Computed values

r2SCAN+rVV10 run on CF on Bi2Te2Se finished: interlayer binding energy = 12.1 meV/Å², interlayer distance d = 3.24 angstrom